Simulation summary

When Li2Ca (Fd-3m, no. 227) is calculated with PBEsol with the coupling to phonons, the Sommerfeld coefficient is 7.01 mJ/(mol K²).

We ran PBEsol with the coupling to phonons on YbCuSb2 (P4/nmm, no. 129) and found that its Sommerfeld coefficient is 6.92 mJ/(mol K²).

When LiPdBi (F-43m, no. 216) is calculated with PBEsol with the coupling to phonons, the Sommerfeld coefficient is 5.18 mJ/(mol K²).

We ran PBEsol with the coupling to phonons on RaPd2Cd2 (I4/mmm, no. 139) and found that its Sommerfeld coefficient is 5.21 mJ/(mol K²).

When ThIrSi (P63/mmc) is calculated with PBEsol with the coupling to phonons, the Sommerfeld coefficient is 14.19 mJ/(mol K²).

We ran PBEsol with the coupling to phonons on Sc3TlB (Pm-3m, no. 221) and found that its Sommerfeld coefficient is 20.47 mJ/(mol K²).

We ran PBEsol with the coupling to phonons on Ra4Hg (I4/m, no. 87) and found that its Sommerfeld coefficient is 24.77 mJ/(mol K²).

We ran PBEsol with the coupling to phonons on NbMoN (P4/nmm, no. 129) and found that its Sommerfeld coefficient is 2.64 mJ/(mol K²).

When NaCu2S2 (P-3m1, no. 164) is calculated with PBEsol with the coupling to phonons, the Sommerfeld coefficient is 9.34 mJ/(mol K²).

When CaIn5Sn2 (P4/mmm) is calculated with PBEsol with the coupling to phonons, the Sommerfeld coefficient is 20.70 mJ/(mol K²).

We ran PBEsol with the coupling to phonons on YPdCu4 (F-43m, no. 216) and found that its Sommerfeld coefficient is 13.77 mJ/(mol K²).

When KGa2Ge2 (I4/mmm, no. 139) is calculated with PBEsol with the coupling to phonons, the Sommerfeld coefficient is 3.98 mJ/(mol K²).